First-principles data

With DFT-HSE06, we obtain for the P 2p3/2 photoelectron line of chalcopyrite In0.5Ga0.5P a core-level-to-VBM binding energy difference of 127.84 eV.

Calculations on the Te 3d5/2 core level of wurtzite MgTe (P63mc) with DFT-HSE06 yield a core-level-to-VBM binding energy difference of 568.36 eV.

Calculations on the O 1s photoelectron line of Ta2O5 (#12) (reference: IrO2, in space group 136) with DFT-r2SCAN yield a core-level-to-VBM binding energy difference of 528.41 eV, a binding energy shift ΔE_B of -1.59 eV, a core-level shift excluding final-state screening of -3.07 eV and a relaxation contribution to the binding energy shift of 1.48 eV.

With DFT-r2SCAN, we obtain for the Ba 3d photoelectron line of Ba4HfO6 (#167) (reference: barium, in space group 229) a core-level-to-VBM binding energy difference of 778.26 eV, a binding energy shift ΔE_B of -2.24 eV, a core-level shift excluding final-state screening of -3.98 eV and a relaxation contribution to the binding energy shift of 1.74 eV.

Calculations on the Si 2p3/2 photoelectron line of H-type La2Si2O7 with DFT-HSE06 yield a core-level-to-VBM binding energy difference of 98.18 eV.

Calculations on the O 1s photoelectron line of sodalite-type Ca4Al6O13 (reference: IrO2, in space group 136) with DFT-r2SCAN yield a core-level-to-VBM binding energy difference of 528.14 eV, a binding energy shift ΔE_B of -1.86 eV, a core-level shift excluding final-state screening of -4.56 eV and a relaxation contribution to the binding energy shift of 2.70 eV.

With DFT-HSE06, we obtain for the Zn 2p3/2 photoelectron line of alpha-Zn2V2O7 a core-level-to-VBM binding energy difference of 1016.00 eV.

With DFT-HSE06, we obtain for the Ni 2p3/2 photoelectron line of SrNiO3 (#186) a core-level-to-VBM binding energy difference of 852.93 eV.

Calculations on the Sc 2p photoelectron line of Pt2Sc2O7 (#227) (reference: scandium, in space group 194) with DFT-r2SCAN yield a core-level-to-VBM binding energy difference of 399.68 eV, a binding energy shift ΔE_B of 1.38 eV, a core-level shift excluding final-state screening of -0.70 eV and a relaxation contribution to the binding energy shift of 2.08 eV.

With DFT-r2SCAN, we obtain for the Sc 2p photoelectron line of thortveitite-type Sc2Ge2O7 (#12) (reference: scandium, in space group 194) a core-level-to-VBM binding energy difference of 398.90 eV, a binding energy shift ΔE_B of 0.60 eV, a core-level shift excluding final-state screening of -2.23 eV and a relaxation contribution to the binding energy shift of 2.84 eV.

With DFT-HSE06, we obtain for the P 2p3/2 photoelectron line of zinc-blende InP a core-level-to-VBM binding energy difference of 127.71 eV.

Calculations on the O 1s core level of Ba3Si2B6O16 (P-1) (reference: IrO2, in space group 136) with DFT-r2SCAN yield a core-level-to-VBM binding energy difference of 529.56 eV, a binding energy shift ΔE_B of -0.44 eV, a core-level shift excluding final-state screening of -3.34 eV and a relaxation contribution to the binding energy shift of 2.91 eV.

Calculations on the S 2p photoelectron line of orthorhombic SiS2 (#72) (reference: 2H-TaS2, in space group 194) with DFT-r2SCAN yield a core-level-to-VBM binding energy difference of 161.46 eV, a binding energy shift ΔE_B of 0.65 eV, a core-level shift excluding final-state screening of -0.62 eV and a relaxation contribution to the binding energy shift of 1.27 eV.

Calculations on the Sb 3d5/2 photoelectron line of pyrochlore AgSbO3 with DFT-HSE06 yield a core-level-to-VBM binding energy difference of 525.30 eV.

With DFT-r2SCAN, we obtain for the O 1s core level of CuTi2(PO4)3 (R-3c) (reference: IrO2, in space group 136) a core-level-to-VBM binding energy difference of 531.34 eV, a binding energy shift ΔE_B of 1.34 eV, a core-level shift excluding final-state screening of -0.73 eV and a relaxation contribution to the binding energy shift of 2.07 eV.

With DFT-r2SCAN, we obtain for the O 1s photoelectron line of geikielite (MgTiO3) (#148) (reference: IrO2, in space group 136) a core-level-to-VBM binding energy difference of 527.53 eV, a binding energy shift ΔE_B of -2.47 eV, a core-level shift excluding final-state screening of -4.03 eV and a relaxation contribution to the binding energy shift of 1.56 eV.